Simulation summary

1. SrRhZn2 in Cmcm: r2SCAN meta-GGA average atomic basin volume of strontium from Bader analysis 20.4 Å3, average atomic basin volume of rhodium from Bader analysis 24.1 Å3, average atomic basin volume of zinc from Bader analysis 20.1 Å3
2. Na6CdCl8 in Fm-3m, no. 225, S on the Cl site, 24e (0.24, 0, 0): r²SCAN with HSE06 band edges charge-state transition level (+3/+2) referenced to the VBM 0.60 eV, charge-state transition level (+3/+2) under the CBM 5.00 eV, charge-state transition level (+2/+1) referenced to the VBM 0.84 eV, charge-state transition level (+2/+1) under the CBM 4.76 eV, charge-state transition level (+1/0) referenced to the VBM 1.59 eV, charge-state transition level (+1/0) under the CBM 4.01 eV